DFT results

When La2Rh4NiAs3 in P-4m2, no. 115 is calculated with r²SCAN, the unit cell volume is 181.0 Å³ and the number of formula units Z is 1.